At the r2SCAN meta-GGA level, Ca4Au [Fdd2] shows a states at the Fermi level per eV per atom of its element (Ca 3d) of 0.52 and a states at the Fermi level per eV per atom of its element (Au 5d) of 0.022.
At the r2SCAN meta-GGA level, Y₄Rh₃Cu [#123] shows a states at the Fermi level per eV per atom of its element (Y 4d) of 0.49, a states at the Fermi level per eV per atom of its element (Rh 4d) of 0.53 and a states at the Fermi level per eV per atom of its element (Cu 3d) of 0.10.
According to r2SCAN meta-GGA, Y4Ag3Au2 [P-3m1] has a states at the Fermi level per eV per atom of its element (Y 4d) of 1.06, a states at the Fermi level per eV per atom of its element (Ag 4d) of 0.068 and a states at the Fermi level per eV per atom of its element (Au 5d) of 0.068.
According to r2SCAN meta-GGA, PtAs2 [Pnnm] has a states at the Fermi level per eV per atom of its element (Pt 5d) of 0.060, a states at the Fermi level per eV per atom of its element (As 4s) of 0.017 and a states at the Fermi level per eV per atom of its element (As 4p) of 0.080.
At the r2SCAN meta-GGA level, BaCa₂Mg₂Ga₂ [#166] shows a states at the Fermi level per eV per atom of its element (Ba 5d) of 0.43, a states at the Fermi level per eV per atom of its element (Ca 3d) of 0.39, a states at the Fermi level per eV per atom of its element (Ga 4s) of 0.005 and a states at the Fermi level per eV per atom of its element (Ga 4p) of 0.48.
At the r2SCAN meta-GGA level, Ba2In3Sn [Pmm2] shows a states at the Fermi level per eV per atom of its element (Ba 5d) of 0.57, a states at the Fermi level per eV per atom of its element (In 5s) of 0.015, a states at the Fermi level per eV per atom of its element (In 5p) of 0.30, a states at the Fermi level per eV per atom of its element (Sn 5s) of 0.022 and a states at the Fermi level per eV per atom of its element (Sn 5p) of 0.17.
At the r2SCAN meta-GGA level, FeNi₄Pt₇ [#2] shows a states at the Fermi level per eV per atom of its element (Fe 3d) of 0.49, a states at the Fermi level per eV per atom of its element (Ni 3d) of 1.10 and a states at the Fermi level per eV per atom of its element (Pt 5d) of 0.56.
According to r2SCAN meta-GGA, ScZrPtZn [#47] has a states at the Fermi level per eV per atom of its element (Sc 3d) of 0.69, a states at the Fermi level per eV per atom of its element (Zr 4d) of 0.84, a states at the Fermi level per eV per atom of its element (Pt 5d) of 0.27 and a states at the Fermi level per eV per atom of its element (Zn 3d) of 0.008.
According to r2SCAN meta-GGA, Mg₆Ir₂Pt [#164] has a states at the Fermi level per eV per atom of its element (Ir 5d) of 0.21 and a states at the Fermi level per eV per atom of its element (Pt 5d) of 0.066.
At the r2SCAN meta-GGA level, AgCo4Se8 [F-43m] shows a states at the Fermi level per eV per atom of its element (Ag 4d) of 0.26, a states at the Fermi level per eV per atom of its element (Co 3d) of 0.74 and a states at the Fermi level per eV per atom of its element (Se 4p) of 0.62.
At the r2SCAN meta-GGA level, Y₅MgAl₃ [#193] shows a states at the Fermi level per eV per atom of its element (Y 4d) of 1.12 and a states at the Fermi level per eV per atom of its element (Al 3p) of 0.35.
At the r2SCAN meta-GGA level, SrMg₆In₄ [#187] shows a states at the Fermi level per eV per atom of its element (Sr 4d) of 0.33, a states at the Fermi level per eV per atom of its element (In 5s) of 0.052 and a states at the Fermi level per eV per atom of its element (In 5p) of 0.53.